DFT results

We ran GW (G₀W₀@r2SCAN) on monoclinic As2Se3 in P21/c and found that its calculated minimum direct band gap is 2.43 eV, its quasi-particle pole strength at the valence band top is 0.75, its QP renormalization factor Z_CBM is 0.78, its calculated band gap including spin-orbit coupling is 2.19 eV and its calculated smallest same-k valence-to-conduction gap with SOC is 2.40 eV. Experimentally, it has an optical gap of 2.0 eV (monoclinic, single crystal, 10 K, direct-transition fit to absorption edge). Experimentally, As2Se3 (phase not stated) has a smallest direct gap of 2.2 eV (single crystal, optical absorption and photoconduction).
We ran r2SCAN with HSE06 band edges on N vacancy in P4ON6 in Pnnm (site 8h at 0.18 0.88 0.3, in equilibrium with the phases into which the crystal would decompose) (remark: further charges may be stable) and found that its defect formation energy of the +1 charge state for E_F at the valence band edge is 0.02 eV, its defect formation energy of the 0 charge state for E_F at the valence band edge is 2.06 eV, its defect formation energy of the -1 charge state for E_F at the valence band edge is 4.99 eV, its defect formation energy of the -2 charge state for E_F at the valence band edge is 10.19 eV and its defect formation energy of the -3 charge state for E_F at the valence band edge is 15.54 eV.
We ran r²SCAN on the (11-20) face of trigonal Ga2 Hf2 Ru5 in P3m1, trigonal (remark: on (11−20), next to Hf and Ru) and found that its r2SCAN N2* dissociation barrier is 1.11 eV and its transition-state energy E_TS for dissociative adsorption of N2 (r²SCAN) is 0.08 eV.
We ran r2SCAN+rVV10 on monoclinic C12H16Cu3N16O2 in C2/m, monoclinic and found that its calculated minimum direct band gap is 0.66 eV.
We ran r2SCAN with spin–orbit coupling on electrons in the conduction band of hexagonal Ca1 Pb1 Zn1 in P63mc, hexagonal (remark: The undoped crystal's own electrons and holes change the coefficient by 10 μV/K or more up to 10²¹ per cm³ at 300 K, up to 10²¹ at 600 K and up to 10²¹ at 900 K, and the second set's often at heavier doping and lower temperature too. Those values hang on the overlap, and on giving electrons and holes the same relaxation time. r2SCAN can close a real gap. HSE06 gives these bands no gap) and found that its Seebeck coefficient α for a doping density of 1e+18/cm³ at 600 K is -54 uV/K, its Seebeck coefficient α for a doping density of 1e+19/cm³ at 600 K is -54 uV/K, its Seebeck coefficient α for a doping density of 1e+20/cm³ at 600 K is -57 uV/K and its Seebeck coefficient α for a doping density of 1e+21/cm³ at 600 K is -52 uV/K.
When BaTiAs2 in P63/mmc (+2.4% biaxial strain in the (0001) plane) is calculated with r²SCAN, the lowest optical phonon frequency at Γ (imaginary shown as negative) is 64.62 1/cm.
When rhombohedral Mn1 Na2 O6 Te1 in R3, rhombohedral (moments aligned ferromagnetically) is calculated with vdW-DF-cx, the largest local magnetic moment (spin contribution) is 2.692 Bohr magnetons.
When rhombohedral Mn1 Na3 Pu3 S8 in R-3m, rhombohedral is calculated with r²SCAN, the calculated VBM-to-CBM gap of the insulating spin channel is 3.05 eV.
When K2TlMnCl8 in P-1 is calculated with r2SCAN+U+rVV10, the closest Mn–Cl contact distance is 2.27 angstrom, the closest Tl–Cl contact distance is 2.45 angstrom and the closest K–Cl contact distance is 3.07 angstrom.
We ran PBE0 on NaHS in I4/m (-1.2% biaxial strain in the (001) plane) and found that its calculated VBM–CBM gap is 4.68 eV.
When hexagonal C1 Nb2 Sb1 in P63/mmc, hexagonal (constrained to the Hf2CSb lattice) is calculated with BLYP, the density of states N(E) averaged over approximately E_F ± 0.2 eV is 0.784 states/eV per atom.
When trigonal Ba1 Mg2 O8 P2 in P-3, trigonal is calculated with r²SCAN, the hole eff. mass (c direction) is 5.2 m_e.
We ran r²SCAN on rhombohedral Co9 Hf1 Sc2 in R-3m, rhombohedral and found that its Hf quadrupolar coupling constant C_Q (absolute value) is 1752 MHz and its frequency of the uppermost Hf NQR line is 375 MHz.
We ran r2SCAN+rVV10 on KYS2(0001) with a Cu(111) overlayer, coincidence cell 4 (remark: this method failed a lab check: work of separation) and found that its work of separation (WoS) is 0.342 J/m².
We ran r2SCAN+rVV10 on Li4Y3UTe8 in R-3m and found that its formation energy relative to the convex hull is 9 meV atom⁻¹, its cohesive energy per atom is 4.27 eV atom⁻¹, its mass density is 5.60 g/cm^3 and its ΔE_f with SOC is -1.408 eV atom⁻¹.
When MgZn2-type ThTc2 is calculated with r²SCAN, the root-mean-square displacement of Th along one axis at 0 K is 0.032 angstrom and the root-mean-square displacement of Tc along one axis at 0 K is 0.038 angstrom.
When trigonal Cd1 Co1 I1 O6 in P312, trigonal is calculated with r²SCAN, the Cd 4d PDOS per atom integrated over occupied states is 9.9, the centre of gravity of the occupied Cd 4d states with respect to the top of the valence band is -6.84 eV, the Co 3d PDOS per atom integrated over occupied states is 7.2, the centre of gravity of the occupied Co 3d states with respect to the top of the valence band is -1.48 eV, the I 5p PDOS per atom integrated over occupied states is 1.5 and the centre of gravity of the occupied I 5p states with respect to the top of the valence band is -7.17 eV.
We ran r²SCAN on rhombohedral Ba2 O8 Pt3 in R-3m, rhombohedral (temp. 600 K) and found that its κ_L along a in a single 100 nm grain is 5.1 W/(m K), its intragrain lattice thermal conductivity along b for a grain size of 100 nm is 5.1 W/(m K) and its intragrain lattice thermal conductivity along c for a grain size of 100 nm is 2.6 W/(m K).
When Ag(001) bonded to CaMoO4(001) (scheelite structure) is calculated with r2SCAN+rVV10 (remark: this method failed a lab check: a work of adhesion's change between two substrates), the interfacial cleavage energy is 0.500 J/m², the W_adh (upper limit 2 × metal surface energy) is 0.504 J/m² and the equilibrium contact angle is 128 deg.
When monoclinic As3 Hf2 Sc1 in C2/m, monoclinic is calculated with r²SCAN, the PDOS(E_F) of scandium 3d orbitals per eV per atom of Sc is 0.45, the PDOS(E_F) of hafnium 5d orbitals per eV per atom of Hf is 0.59, the PDOS(E_F) of arsenic 4s orbitals per eV per atom of As is 0.003 and the PDOS(E_F) of arsenic 4p orbitals per eV per atom of As is 0.072.
When rhombohedral Mn1 O4 Ru8 Ti3 Zr12 in R-3m, rhombohedral (double counting: fixed, bands: r2scan, kelvin: 600) is calculated with r2SCAN+DMFT at 600 K with a fixed double counting, the proportion of states on the magnetic ions at the poorer edge of the DMFT band gap, defined as 0 if the gap is absent or set by a broad band is 0.00 %.
We ran r²SCAN on cubic Mg1 Sc6 Se8 in Fm-3m, cubic and found that its closest Mg–Se contact distance is 2.71 angstrom and its closest Sc–Se contact distance is 2.72 angstrom.
We ran AM05 on tetragonal In3 O2 Y6 in I4/mmm, tetragonal and found that its calculated VBM–CBM gap is 0.00 eV.
When the (1 0 0) face of orthorhombic Ga2 Sb2 Sc5 in Cmce, orthorhombic is calculated with r²SCAN, the surface energy σ is 0.72 J/m².